DFT results

| Formula | Space group | Method | Result |
|---|---|---|---|
| BaZrAs2O8 | C2/m | MACE-MPA-0 (machine-learned potential) | unit cell volume 407.4 Å³; number of atoms in the cell 24 |
| orthorhombic CaScPt | Pnma, #62 | DFT (r2SCAN) | unit cell volume (Z = 4) 279.1 Å³; volume per atom 23.26 Å³ |
| hexagonal Zr₂Ta₃Ir | P6₃/mmc, #194 | DFT (r2SCAN) | unit cell volume 232.0 Å³; number of atoms in the cell 12 |
| tetragonal rubidium metaarsenite (RbAsO₂) | I4̄, #82 | DFT (PBEsol) | unit cell volume 669.4 Å³; number of atoms in the cell 32 |
| orthorhombic Mg₂HfS₄ | Pnma, #62 | DFT (r2SCAN) | unit cell volume 612.1 Å³; number of formula units Z 4 |
| tetragonal TiIr₂Ga | I4/mmm, #139 | r2SCAN+SOC | unit cell volume (8 atoms) 114.5 Å³; volume per atom 14.31 Å³ |
| tetragonal CoNi₄ | I4/m, #87 | DFT (r2SCAN) | unit cell volume (10 atoms) 105.4 Å³ |
| monoclinic lanthanum diarsenide (LaAs₂) | P2₁/c, #14 | hybrid DFT (HSE06) | unit cell volume 301.3 Å³; number of formula units Z 4; volume per atom 25.11 Å³ |
| orthorhombic PtCu₃ | Pmm2, #25 | DFT (PBEsol) | unit cell volume (Z = 1) 49.83 Å³ |
| triclinic MgSc₂O₄ | P1̄, #2 | r2SCAN+U | unit cell volume 699.9 Å³; number of formula units Z 9 |
| cubic perovskite cesium lead iodide | - | DFT (PBEsol) | unit cell volume 244.9 Å³; number of atoms in the cell 5 |
| tetragonal ordered Ti₀.₅Hf₀.₅ | P4/mmm, #123 | PET-OMAD-S (machine-learned potential) | unit cell volume (2 atoms) 38.26 Å³ |
| rhombohedral LaBi₁₆Sc₁₅O₄₈ | R3, #146 | r2SCANh | unit cell volume (hexagonal axes, Z = 3) 3370 Å³ |
| rhombohedral ordered In₀.₅Ga₀.₅ | R3̄m, #166 | revPBE | unit cell volume (hexagonal axes) 144.9 Å³; number of atoms in the cell 6 |
| Cs2Zn3PbSb4 | C222 | DFT (r2SCAN) | unit cell volume (Z = 2) 670.2 Å³ |
| rhombohedral gallium arsenide (GaAs) | R3̄m, #166 | LAK | unit cell volume (hexagonal axes) 292.6 Å³; number of formula units Z 6 |
| tetragonal Sn₂MgO₃ | P4/nmm, #129 | rev-vdW-DF2 | unit cell volume (12 atoms) 211.5 Å³ |
| cubic BaEu₃O₄ | Pm3̄m, #221 | MACE-MPA-0 (machine-learned potential) | unit cell volume 144.7 Å³; number of formula units Z 1 |
| tetragonal Hf₂Ni₃ | I4/mmm, #139 | r2SCAN+rVV10 | unit cell volume 145.1 Å³; number of atoms in the cell 10 |
| copper (Cu) | - | DFT (LDA) | unit cell volume (4 atoms) 43.42 Å³ |
| MoO2F | P4/mmm | DFT (r2SCAN) | unit cell volume 57.44 Å³; number of formula units Z 1; volume per atom 14.36 Å³ |
| Ta2W3Ru4 | P-3m1 | HISS | unit cell volume 138.7 Å³; number of formula units Z 1; volume per atom 15.41 Å³ |
| LiY4Mg3 | R-3m | DFT (r2SCAN) | unit cell volume (hexagonal axes) 659.5 Å³; number of formula units Z 3 |
| tetragonal LuRuZn₂ | I4/mmm, #139 | rev-vdW-DF2 | unit cell volume 129.1 Å³; number of atoms in the cell 8 |